First-principles data

Crystal; Symmetry; Method; Result
Pb3WO6 (lead tungsten oxide); P21; PBE; "cell volume V 327.2 Å³; number of atoms in the cell 20"
ε-TiO; -; LDA; "cell volume V 58.99 Å³; number of formula units Z 3; volume per atom 9.832 Å³"
Hg2SCN; C2/m; r2SCAN+D4; "cell volume V (20 atoms) 431.8 Å³; volume per atom 21.59 Å³"
HfNF; F-43m; rSCAN; "cell volume V 133.6 Å³; number of formula units Z 4"
TiNI; Pmmn; PBE; cell volume V (Z = 2) 142.3 Å³
BiAsS3; P21/c; r2SCAN+rVV10; "cell volume V (Z = 4) 504.0 Å³; volume per atom 25.20 Å³"
YRhF7 (yttrium rhodium fluoride); P21/c; r2SCAN; "cell volume V 499.3 Å³; number of formula units Z 4"
Pd2PtNi12 intermetallic; C2/m; PBE; "cell volume V (30 atoms) 360.8 Å³; volume per atom 12.03 Å³"
LuNiO3; Pnma; r2SCAN; "cell volume V 203.8 Å³; number of formula units Z 4"
4H-SiC; P63mc; GFN1-xTB (tight binding); "cell volume V 90.36 Å³; number of atoms in the cell 8"
TaIrCu intermetallic; Imm2; PBEsol; "cell volume V 86.07 Å³; number of formula units Z 2"
Zr3Co2Zn3 intermetallic; P-62m; r2SCAN; cell volume V (Z = 1) 133.0 Å³